InNbS4 in P2/c, monoclinic was studied in hybrid DFT (HSE06), where its unit cell volume equals 258.0 Å³ and its number of formula units Z equals 2.
YPt2Sn in Fm-3m was studied in DFT (r2SCAN), where its unit cell volume equals 311.5 Å³ and its number of atoms in the cell equals 16.
Within r2SCAN+D3(BJ), Hf2TiS3Se2Te in Cm, monoclinic is found to have a volume of the unit cell (18 atoms) of 430.1 Å³.
Dy3MgThS7 in Cm was studied in DFT-PBEsol, where its conventional cell volume equals 517.9 Å³ and its number of formula units Z equals 2.
Within DFT (r2SCAN), SrGeO3 in P-1 is found to have a unit cell volume (Z = 12) of 904.2 Å³ and a volume per atom of 15.07 Å³.
Ba5Zn6 in P-6m2, hexagonal was studied in DFT (r2SCAN), where its unit cell volume (Z = 1) equals 341.4 Å³.
HgZn5Te6 in P3m1 was studied in DFT-PBEsol, where its volume of the unit cell equals 347.5 Å³, its number of formula units Z equals 1 and its volume per atom equals 28.96 Å³.
As4S3O in P1, triclinic was studied in r2SCAN+D3(BJ), where its unit cell volume (8 atoms) equals 178.6 Å³.
HfZrGeBr2 in P3m1, trigonal was studied in r2SCAN+rVV10, where its conventional cell volume (Z = 1) equals 121.0 Å³.
Ni8AlB15O32 in P1, triclinic was studied in r2SCAN+U, where its unit cell volume (Z = 1) equals 438.5 Å³.
PtPd6Au in Fm-3m, cubic was studied in r2SCAN+SOC, where its volume of the conventional unit cell (Z = 4) equals 487.4 Å³.
Fe2CrVO6 in R3, rhombohedral was studied in r2SCAN+U, where its cell volume V (hexagonal axes) equals 601.8 Å³, its number of formula units Z equals 6 and its volume per atom equals 10.03 Å³.
Sn2Ge5Si in R3m, rhombohedral was studied in PET-OMat-S (machine-learned potential), where its cell volume (hexagonal axes) equals 636.4 Å³ and its number of formula units Z equals 3.
Y4Co2Ni6SiGe7 in I-42m, tetragonal was studied in DFT-PBEsol, where its unit cell volume equals 610.6 Å³ and its number of formula units Z equals 2.
BaPtIn5 in P4/mmm, tetragonal was studied in MACE-MPA-0 (machine-learned potential), where its cell volume V equals 189.3 Å³, its number of formula units Z equals 1 and its volume per atom equals 27.05 Å³.
Within DFT-PBE, Tl3NS3 in R3m is found to have a unit cell volume (hexagonal axes, Z = 3) of 543.3 Å³.